Crystal & Symmetry & Method & Result \\
\hline
AuTeO$_4$ & Cmmm & r²SCAN+rVV10 & Im ε$_{inter}$ at ħω = 0.5 eV 0.00; Im ε$_{inter}$ at ħω = 0.75 eV 0.00; Im ε$_{inter}$ at ħω = 1 eV 0.77; Im ε$_{inter}$ at ħω = 1.25 eV 3.3; Im ε$_{inter}$ at ħω = 1.5 eV 1.1; Im ε$_{inter}$ at ħω = 2 eV 5.1 \\
Ni2SbTe & P-3m1 & r²SCAN+rVV10 & Im ε$_{inter}$ at ħω = 0.5 eV 50; Im ε$_{inter}$ at ħω = 0.75 eV 42; Im ε$_{inter}$ at ħω = 1 eV 41; Im ε$_{inter}$ at ħω = 1.25 eV 41; Im ε$_{inter}$ at ħω = 1.5 eV 28; Im ε$_{inter}$ at ħω = 2 eV 13 \\
Sr$_2$MgRh$_4$P$_3$ & P-4m2 & DFT-r2SCAN & Im ε$_{inter}$ at ħω = 0.5 eV 44; Im ε$_{inter}$ at ħω = 0.75 eV 39; Im ε$_{inter}$ at ħω = 1 eV 38; Im ε$_{inter}$ at ħω = 1.25 eV 26; Im ε$_{inter}$ at ħω = 1.5 eV 17; Im ε$_{inter}$ at ħω = 2 eV 15 \\
Ti$_3$CSbN & P-3m1 & DFT-r2SCAN & Im ε$_{inter}$ at ħω = 0.5 eV 72; Im ε$_{inter}$ at ħω = 0.75 eV 53; Im ε$_{inter}$ at ħω = 1 eV 40; Im ε$_{inter}$ at ħω = 1.25 eV 35; Im ε$_{inter}$ at ħω = 1.5 eV 25; Im ε$_{inter}$ at ħω = 2 eV 13 \\
Ba$_2$PtAgN & P4/mmm & r²SCAN+rVV10 & Im ε$_{inter}$ at ħω = 3 eV 8.5; Im ε$_{inter}$ at ħω = 5 eV 3.8 \\
V$_4$W$_5$Mo$_2$ & C2/m & DFT-r2SCAN & Im ε$_{inter}$ at ħω = 0.5 eV 80; Im ε$_{inter}$ at ħω = 0.75 eV 46; Im ε$_{inter}$ at ħω = 1 eV 38; Im ε$_{inter}$ at ħω = 1.25 eV 36; Im ε$_{inter}$ at ħω = 1.5 eV 31; Im ε$_{inter}$ at ħω = 2 eV 24 \\
La$_2$BC$_2$ & I4/mmm & DFT-r2SCAN & Im ε$_{inter}$ at ħω = 0.5 eV 9.4; Im ε$_{inter}$ at ħω = 0.75 eV 12; Im ε$_{inter}$ at ħω = 1 eV 5.9; Im ε$_{inter}$ at ħω = 1.25 eV 5.3; Im ε$_{inter}$ at ħω = 1.5 eV 4.6; Im ε$_{inter}$ at ħω = 2 eV 3.5 \\
YNbAl$_4$ & F-43m & DFT-r2SCAN & Im ε$_{inter}$ at ħω = 0.5 eV 37; Im ε$_{inter}$ at ħω = 0.75 eV 32; Im ε$_{inter}$ at ħω = 1 eV 30; Im ε$_{inter}$ at ħω = 1.25 eV 30; Im ε$_{inter}$ at ħω = 1.5 eV 29; Im ε$_{inter}$ at ħω = 2 eV 29 \\
Au$_2$Al$_2$Sn & P6$_3$/mmc & DFT-r2SCAN & Im ε$_{inter}$ at ħω = 3 eV 15; Im ε$_{inter}$ at ħω = 5 eV 4.9 \\
Ce$_7$O$_{12}$ & R-3 & r²SCAN+U & Im ε$_{inter}$ at ħω = 0.5 eV 0.40; Im ε$_{inter}$ at ħω = 0.75 eV 1.0; Im ε$_{inter}$ at ħω = 1 eV 0.33; Im ε$_{inter}$ at ħω = 1.25 eV 0.21; Im ε$_{inter}$ at ħω = 1.5 eV 0.35; Im ε$_{inter}$ at ħω = 2 eV 0.15 \\
SrScGa$_2$Al$_2$ & P-3m1 & DFT-r2SCAN & Im ε$_{inter}$ at ħω = 0.5 eV 66; Im ε$_{inter}$ at ħω = 0.75 eV 34; Im ε$_{inter}$ at ħω = 1 eV 26; Im ε$_{inter}$ at ħω = 1.25 eV 22; Im ε$_{inter}$ at ħω = 1.5 eV 15; Im ε$_{inter}$ at ħω = 2 eV 19 \\
LaRh$_2$Bi & R-3m & DFT-r2SCAN & Im ε$_{inter}$ at ħω = 3 eV 13; Im ε$_{inter}$ at ħω = 5 eV 7.4 \\
Ag$_5$In$_3$ & Cmmm & DFT-r2SCAN & Im ε$_{inter}$ at ħω = 3 eV 6.0; Im ε$_{inter}$ at ħω = 5 eV 3.0 \\
Sc2Fe2In & C2/m & DFT-r2SCAN & Im ε$_{inter}$ at ħω = 3 eV 14; Im ε$_{inter}$ at ħω = 5 eV 7.9 \\
A15 V$_3$Ga & Pm-3n & DFT-r2SCAN & Im ε$_{inter}$ at ħω = 3 eV 20; Im ε$_{inter}$ at ħω = 5 eV 10 \\
BaMgCu2 & P63/mmc & DFT-r2SCAN & Im ε$_{inter}$ at ħω = 0.5 eV 64; Im ε$_{inter}$ at ħω = 0.75 eV 36; Im ε$_{inter}$ at ħω = 1 eV 22; Im ε$_{inter}$ at ħω = 1.25 eV 16; Im ε$_{inter}$ at ħω = 1.5 eV 16; Im ε$_{inter}$ at ħω = 2 eV 8.0 \\
CaCo4Ge6 & I-42m & DFT-r2SCAN & Im ε$_{inter}$ at ħω = 3 eV 20; Im ε$_{inter}$ at ħω = 5 eV 13 \\
Y$_2$Pt$_2$In & P4/mbm & DFT-r2SCAN & Im ε$_{inter}$ at ħω = 3 eV 11; Im ε$_{inter}$ at ħω = 5 eV 5.7 \\
Zr$_5$Ni$_2$Ir & I4/mcm & DFT-r2SCAN & Im ε$_{inter}$ at ħω = 3 eV 17; Im ε$_{inter}$ at ħω = 5 eV 10 \\
Y$_3$AgAl$_3$Si$_2$ & P-62m & DFT-r2SCAN & Im ε$_{inter}$ at ħω = 3 eV 18; Im ε$_{inter}$ at ħω = 5 eV 7.0 \\
Mg$_4$CuZn & I422 & DFT-r2SCAN & Im ε$_{inter}$ at ħω = 0.5 eV 94; Im ε$_{inter}$ at ħω = 0.75 eV 82; Im ε$_{inter}$ at ħω = 1 eV 87; Im ε$_{inter}$ at ħω = 1.25 eV 46; Im ε$_{inter}$ at ħω = 1.5 eV 24; Im ε$_{inter}$ at ħω = 2 eV 12 \\
NpSi$_3$ & Pm-3m & DFT-r2SCAN & Im ε$_{inter}$ at ħω = 3 eV 20; Im ε$_{inter}$ at ħω = 5 eV 13 \\
Pd$_3$Ag$_2$Au$_6$ & C2/m & DFT-r2SCAN & Im ε$_{inter}$ at ħω = 3 eV 10; Im ε$_{inter}$ at ħω = 5 eV 4.8 \\
La$_2$CuGa$_3$ & Pmm2 & DFT-r2SCAN & Im ε$_{inter}$ at ħω = 3 eV 9.4; Im ε$_{inter}$ at ħω = 5 eV 9.3 \\
La$_3$RuTl & P6$_3$/m & DFT-r2SCAN & Im ε$_{inter}$ at ħω = 3 eV 17; Im ε$_{inter}$ at ħω = 5 eV 7.3 \\
Zn$_5$Al$_7$ & Pmm2 & DFT-r2SCAN & Im ε$_{inter}$ at ħω = 0.5 eV 210; Im ε$_{inter}$ at ħω = 0.75 eV 70; Im ε$_{inter}$ at ħω = 1 eV 33; Im ε$_{inter}$ at ħω = 1.25 eV 22; Im ε$_{inter}$ at ħω = 1.5 eV 20; Im ε$_{inter}$ at ħω = 2 eV 35 \\
ordered Hf$_{0.5}$Ti$_{0.5}$W$_7$ & Cmmm & DFT-r2SCAN & Im ε$_{inter}$ at ħω = 0.5 eV 64; Im ε$_{inter}$ at ħω = 0.75 eV 36; Im ε$_{inter}$ at ħω = 1 eV 36; Im ε$_{inter}$ at ħω = 1.25 eV 36; Im ε$_{inter}$ at ħω = 1.5 eV 34; Im ε$_{inter}$ at ħω = 2 eV 24 \\
filled beta-Mn-type Mo$_3$Rh$_2$N & - & DFT-r2SCAN & Im ε$_{inter}$ at ħω = 3 eV 25; Im ε$_{inter}$ at ħω = 5 eV 11 \\
WPt$_5$ & P-62m & DFT-r2SCAN & Im ε$_{inter}$ at ħω = 0.5 eV 128; Im ε$_{inter}$ at ħω = 0.75 eV 70; Im ε$_{inter}$ at ħω = 1 eV 64; Im ε$_{inter}$ at ħω = 1.25 eV 38; Im ε$_{inter}$ at ħω = 1.5 eV 34; Im ε$_{inter}$ at ħω = 2 eV 34 \\
Zr$_6$IrGa$_2$ & P-62m & DFT-r2SCAN & Im ε$_{inter}$ at ħω = 3 eV 14; Im ε$_{inter}$ at ħω = 5 eV 10 \\
Sc$_3$HfAu$_4$ & R-3m & DFT-r2SCAN & Im ε$_{inter}$ at ħω = 0.5 eV 60; Im ε$_{inter}$ at ħω = 0.75 eV 33; Im ε$_{inter}$ at ħω = 1 eV 14; Im ε$_{inter}$ at ħω = 1.25 eV 8.5; Im ε$_{inter}$ at ħω = 1.5 eV 7.8; Im ε$_{inter}$ at ħω = 2 eV 6.7 \\
SrMgSn & P-62m & DFT-r2SCAN & Im ε$_{inter}$ at ħω = 0.5 eV 1.8; Im ε$_{inter}$ at ħω = 0.75 eV 1.4; Im ε$_{inter}$ at ħω = 1 eV 1.9; Im ε$_{inter}$ at ħω = 1.25 eV 4.3; Im ε$_{inter}$ at ħω = 1.5 eV 28; Im ε$_{inter}$ at ħω = 2 eV 31 \\